Formula	Space group	Case	Theory	Result	expt.
Na₆CaSeS₃	P6₃mc	-	r²SCAN	crystal density 2.16 g/cm3; decomposition energy (negative if stable) 110 meV atom⁻¹; cohesive energy per atom 3.19 eV/atom	-
LiZn₂	P6/mmm	-	r²SCAN	crystal density 5.21 g/cm3; cohesive energy per atom 1.67 eV/atom; electronic density of states at the Fermi level N(EF) 0.253 per eV per atom	-
K₃Fe₅S₉	P3̄m1	-	r²SCAN+rVV10	calculated Eg 0.0 eV	-
LaRh₃In₃	I4/mmm	-	r²SCAN	crystal density 9.19 g/cm3; cohesive energy per atom 4.54 eV/atom; electronic density of states at the Fermi level N(EF) 0.46 per eV per atom	-
ScP	Fm3̄m	on the lattice of ScAs	PBEsol	total EPC strength λ 0.131; conduction-electron mean free path at 300 K 24.03 nm	-
ScTiCN	R3m	-	r²SCAN	atomic volume 11 Å^3/atom	-
K₂Pd(CN)₄	C2/m	-	HSE06	magnetization M 0.0 Bohr magnetons per atom	-
CuAlCl₄	P3₁21	-	r²SCAN+rVV10	crystal density 2.65 g/cm3; decomposition energy (negative if stable) 34 meV atom⁻¹; cohesive energy per atom 3.60 eV/atom	-
NiC₆I₂	R3̄m	-	r²SCAN+rVV10	shear modulus of elasticity 43 GPa; Young's modulus (Y) 107 GPa	-
CuGaSe₂ containing 10^19 Mg atoms/cm³, grown at 950 °C, anion richness 1 (0 = anion-poor, 1 = anion-rich) and copper share 0.6	-	-	VASP (PBEsol with hybrid band edges)	log₁₀ of the free-hole density nh in cm⁻³ 18.41	-
CaMg₂Bi₂	P3̄m1	-	r²SCAN+rVV10	electron effective mass m* 0.31 m0	-
3R-CaSi2	R-3m	-	PBE	N(E) within ~0.2 eV of EF 0.229 states/eV per atom; ⟨vF⟩ 4.037 10⁵ m/s	-
Sr₂W₂O₃N₃	R3̄m	-	r²SCAN	spectral width of the transparent region above the lowest plasmon frequency 0.05 eV; width of the photon-energy range with indefinite permittivity 0.00 eV; metric chroma (C*) 7; L* value 54; redness (a*) -1; b* -7	-
Zr₂Ag	I4/mmm	+0.75% biaxial strain in the (001) plane	PET-OMat-S (machine-learned potential)	strain energy 0.628 meV atom⁻¹; mean in-plane stress σ∥ (positive = tensile) 0.632 GPa	-
IrCu	P6̄m2	-	PBEsol	E_form 0.1 eV/atom	-
Li₂H	P3̄m1	-	PBEsol	electrical resistivity anisotropy ratio (max/min) 1.35; ρel-ph (T = 300 K, lowest-resistivity direction) 14.08 μΩ·cm; 300 K nanowire resistivity for a square cross section 8 nm on a side 35.0 μΩ·cm	-
HfZrS	P6̄m2	-	phonons alone in PBEsol, at 300 K	electron mean free path at 300 K 5.9 nm	-
TlScTe2	P63/mmc	-	r²SCAN	atomic volume 32 Å^3/atom	-
1T-TiSe₂	P3̄m1	sheet, 2 layers	r²SCAN+D3(BJ)	cleaving energy 0.4 J m-2	-
SrMnF₆	R3̄m	-	r²SCAN+U	crystal density 4.30 g/cm3	density 4.43 g/cm³ (BaGeF6 type, powder, X-ray density)
AgCu₂S₂	P4̄2₁m	-	r²SCAN	spectral width of the transparent region above the lowest plasmon frequency 0.00 eV; width of the photon-energy range with indefinite permittivity 0.00 eV; metric chroma (C*) 11; L* value 46; redness (a*) -2; b* -11	-
Ag2Mn3Te4	I-42m	-	r²SCAN+rVV10	atomic volume 29 Å^3/atom	-
Zr₁₆Pt₆Si₇	Fm3̄m	-	the learned potential PET-MAD, at its own relaxed structure and not DFT's	equilibrium volume predicted by a machine-learned interatomic potential 19.80 Å^3/atom; MLIP formation energy (MLIP-relaxed structures) -0.669 eV/atom; MLIP energy above competing phases (MLIP-relaxed structures) 387 meV atom⁻¹	-
γ′-GaSe	R3̄m	-	r²SCAN+rVV10	magnetization M 0.0 Bohr magnetons per atom	-